We ran DFT-HSE06 on CaMgTaN₃ (P2₁/m, #11) and found that its minimum distance between any two atoms is 1.935 Å.